Calculated properties

At the r2SCAN meta-GGA level, AgRuF₆ (R3̄, #148) shows a formation energy of -1.85 eV per atom.

At the r2SCAN meta-GGA level, Sc₆Au₅In (Immm, #71) shows a formation energy of -0.80 eV per atom.

At the r2SCAN meta-GGA level, Ca₂Cu₇Al (P4̄m2, #115) shows a formation energy of -0.07 eV per atom.

According to HSEsol, Ca₅Pb₂MgBr₁₆ (Cm, #8) has a formation energy of -1.84 eV per atom.

According to r2SCAN+rVV10, In2SiTe5 (P2221) has a formation energy of -0.28 eV per atom.

According to r2SCAN+rVV10, RuH₂Cl₆ (C2/c, #15) has a formation energy of -0.69 eV per atom.

According to r2SCAN meta-GGA, CaY₂Ag₃In₃ (Amm2, #38) has a formation energy of -0.48 eV per atom.

According to r2SCAN meta-GGA, TiMo (Pm3̄m, #221) has a formation energy of 0.00 eV per atom.